| Formula | Space group | Method | Remark | Result |
|---|---|---|---|---|
| Cd3Te4Zn | Cm, #8 | DFT-LDA | - | volume of the unit cell 510.8 Å³; number of formula units Z 2 |
| Au7Pd3 | C2/m, #12 | r2SCAN meta-GGA | - | volume of the unit cell (20 atoms) 333.8 Å³; volume per atom 16.69 Å³ |
| As2Ga6PSb3 | Pm, #6 | PET-MAD-S 1.6 (machine-learned potential) | - | volume of the unit cell (Z = 1) 303.5 Å³ |
| Ag4BaF12 | Im-3m, #229 | r2SCAN meta-GGA | - | volume of the unit cell (34 atoms) 592.6 Å³ |
| EuAu3In3 | Pmmn | r2SCAN meta-GGA | - | volume of the unit cell 323.1 Å³; number of formula units Z 2; volume per atom 23.08 Å³ |
| YAuSn | P63mc | PET-OMAD-S (machine-learned potential) | - | volume of the unit cell (Z = 2) 136.5 Å³; volume per atom 22.74 Å³ |
| CuIn2K2Pr3S6Se | P3m1, #156 | r2SCAN+rVV10 | - | volume of the unit cell (Z = 1) 403.9 Å³; volume per atom 26.93 Å³ |
| CuIr3 | R-3m, #166 | r2SCAN meta-GGA | - | volume of the unit cell (hexagonal axes) 164.0 Å³; number of formula units Z 3 |
| AlInSb2 | I-42d, #122 | DFT (PBEsol) | - | volume of the unit cell 505.7 Å³; number of formula units Z 4; volume per atom 31.61 Å³ |
| NiP2 | P21/c | r2SCAN meta-GGA | - | volume of the unit cell (12 atoms) 168.1 Å³; volume per atom 14.01 Å³ |
| MoN3TaW | R3, #146 | PET-OMat-S (machine-learned potential) | - | volume of the unit cell (hexagonal axes, Z = 3) 189.1 Å³ |
| GaIn7Se8 | R3m, #160 | r2SCAN+rVV10 | - | volume of the unit cell (hexagonal axes) 1383 Å³; number of formula units Z 3; volume per atom 28.81 Å³ |
| Mn4S3Se | Cm, #8 | PET-OMat-S (machine-learned potential) | not the ground state | volume of the unit cell 374.1 Å³; number of formula units Z 2 |
| Al3As2In3N3Sb | Cm, #8 | r2SCAN meta-GGA | - | volume of the unit cell 461.8 Å³; number of formula units Z 2 |
| B2GdNi2 | I4/mmm, #139 | r2SCAN meta-GGA | - | volume of the unit cell 121.1 Å³; number of atoms in the cell 10 |
| Mg4RhAu | P4/mmm | DFT (PBEsol) | - | volume of the unit cell (Z = 1) 105.5 Å³ |